Computed values

Q: What does r2SCAN+rVV10 give for rhombohedral NaPrTe₂ (space group R-3m, no. 166)?
A: The K_0 is 32 GPa.

Task: estimate the r²SCAN result for cubic Cu₃NdNi₄O₁₂ (space group Im-3, no. 204).
Answer: K_0 222 GPa

Q: What does r2SCAN+rVV10 give for monoclinic GeSe₄SnSr₂ (space group P2/m, no. 10)?
A: The K_0 is 52 GPa.

Task: estimate the PET-OMAD-S (machine-learned potential) result for tetragonal AgAlLiScSe₄ (space group I-4, no. 82).
Answer: K_0 44 GPa

Q: What does GGA-PBEsol give for SrSnN (space group P4/nmm)?
A: The K_0 is 68 GPa.

Q: What does r²SCAN give for L12 Co₃Cr (remark: doubtful: the cells may be in different spin or electronic states, so their differences needn't come from the stated change)?
A: The K_0 is 83 GPa.

Q: What does r2SCAN+rVV10 give for C10H8F3NO (space group P-1)?
A: The K_0 is 12 GPa.

Q: What does r²SCAN give for Ca6ZnGa (space group I4/mmm)?
A: The K_0 is 25 GPa.

Task: estimate the r2SCAN+U result for GaCrTeO6 (space group P42nm).
Answer: K_0 218 GPa

Q: What does HSE give for orthorhombic AsAu₂O₈PSr₂ (space group Amm2, no. 38)?
A: The K_0 is 90 GPa.

Task: estimate the r2SCAN+rVV10 result for orthorhombic Cd₂S₃Zn (space group Imm2, no. 44).
Answer: K_0 68 GPa

Task: estimate the PET-OMat-S (machine-learned potential) result for tetragonal HfNi₂Zr₃ (space group P4mm, no. 99).
Answer: K_0 117 GPa

Task: estimate the r²SCAN result for orthorhombic Ga₄PdPtSc₂ (space group Amm2, no. 38).
Answer: K_0 124 GPa

Task: estimate the r²SCAN result for zirconium tin carbide MAX phase (space group P6₃/mmc, no. 194).
Answer: K_0 137 GPa

Q: What does r²SCAN give for trigonal Ca₂KP₆Pt₄Sr₂Zn₂ (space group P-3m1, no. 164)?
A: The K_0 is 80 GPa.

Q: What does r²SCAN give for orthorhombic C₃NbZr₂ (space group Fddd, no. 70)?
A: The K_0 is 258 GPa.